Calculated properties

With r2SCAN meta-GGA, we obtain for hexagonal Ho5Rh3 (P6_3/mcm) a holmium 5d occupation number per atom of 2.0, an occupied Ho 5d band centre relative to EF of -2.29 eV, a rhodium 4d occupation number per atom of 8.4 and an occupied Rh 4d band centre relative to EF of -2.66 eV.

With r2SCAN+rVV10, we obtain for tetragonal AgGaAt4 (I-4) an astatine 6p occupation number per atom of 5.2 and an occupied At 6p band centre relative to the VBM of -1.81 eV.

Calculations on Pd3Pt2Sn2 (C2/m) with r2SCAN meta-GGA yield a tin 5p occupation number per atom of 2.6 and an occupied Sn 5p band centre relative to EF of -4.43 eV.

With r2SCAN meta-GGA, we obtain for tetragonal Cu10Mn2Sb4S13 (I-42m) a copper 3d occupation number per atom of 9.7, an occupied Cu 3d band centre relative to the VBM of -2.03 eV, a manganese 3d occupation number per atom of 5.4, an occupied Mn 3d band centre relative to the VBM of -3.69 eV, an antimony 5s occupation number per atom of 1.7 and an occupied Sb 5s band centre relative to the VBM of -9.45 eV.

With r2SCAN+rVV10, we obtain for orthorhombic Sr2MgAsP (Cmc2_1) an arsenic 4s occupation number per atom of 1.8, an occupied As 4s band centre relative to the VBM of -9.53 eV, an arsenic 4p occupation number per atom of 5.0, an occupied As 4p band centre relative to the VBM of -1.32 eV, a phosphorus 3p occupation number per atom of 5.0 and an occupied P 3p band centre relative to the VBM of -1.28 eV.

Calculations on monoclinic Ag3PS3 (P2_1/c) with r2SCAN meta-GGA yield a silver 4d occupation number per atom of 9.8, an occupied Ag 4d band centre relative to the VBM of -3.55 eV, a phosphorus 3p occupation number per atom of 2.9, a sulfur 3p occupation number per atom of 4.7 and an occupied S 3p band centre relative to the VBM of -3.20 eV.

With r2SCAN+U, we obtain for monoclinic InUCl5 (C2/c) an indium 5s occupation number per atom of 1.9, an occupied In 5s band centre relative to the VBM of -1.72 eV, an indium 5p occupation number per atom of 0.6, a uranium 6d occupation number per atom of 2.1, a uranium 5f occupation number per atom of 2.8 and an occupied U 5f band centre relative to the VBM of -0.79 eV.

With r2SCAN meta-GGA, we obtain for monoclinic Ba2Pd6ZnBi (C2/m) a bismuth 6s occupation number per atom of 1.7, an occupied Bi 6s band centre relative to EF of -11.56 eV, a bismuth 6p occupation number per atom of 3.6 and an occupied Bi 6p band centre relative to EF of -3.18 eV.

With r2SCAN+U, we obtain for rhombohedral Mn3V(PO4)6 (R3) an oxygen 2p occupation number per atom of 4.9 and an occupied O 2p band centre relative to EF of -2.95 eV.

Calculations on Li2Pd(OH)6·2H2O (P21/c) with r2SCAN+rVV10 yield a palladium 4d occupation number per atom of 7.9, an occupied Pd 4d band centre relative to the VBM of -3.18 eV, an oxygen 2p occupation number per atom of 5.0, an occupied O 2p band centre relative to the VBM of -3.14 eV, a hydrogen 1s occupation number per atom of 0.3 and an occupied H 1s band centre relative to the VBM of -6.23 eV.

Calculations on orthorhombic Fr3IO5 (Cmcm) with r2SCAN meta-GGA yield an iodine 5p occupation number per atom of 1.6, an occupied I 5p band centre relative to the VBM of -5.39 eV, an oxygen 2p occupation number per atom of 5.1 and an occupied O 2p band centre relative to the VBM of -1.96 eV.

With r2SCAN meta-GGA, we obtain for orthorhombic Ti3Pt4Si4 (Immm) a titanium 3d occupation number per atom of 2.9, an occupied Ti 3d band centre relative to EF of -2.13 eV, a platinum 5d occupation number per atom of 9.0, an occupied Pt 5d band centre relative to EF of -4.92 eV, a silicon 3p occupation number per atom of 3.0 and an occupied Si 3p band centre relative to EF of -4.72 eV.